Computed values

Calculations on monoclinic BaCaAl7Ga (P2, #3) with PBE yield a unit cell volume of 225.7 Å³ and a number of formula units Z of 1.
Calculations on tetragonal BaAg2GeS4 (I-42m, #121) with r²SCAN+rVV10 yield a unit-cell volume of 371.4 Å³, a number of atoms in the cell of 16 and a volume per atom of 23.21 Å³.
Calculations on tetragonal Hf2Cd (I4/mmm, #139) with r2SCAN yield a cell volume (6 atoms) of 129.6 Å³.
With r2SCAN, we obtain for orthorhombic VCr2C2 (Cmcm, #63) a cell volume V of 192.6 Å³ and a number of formula units Z of 4.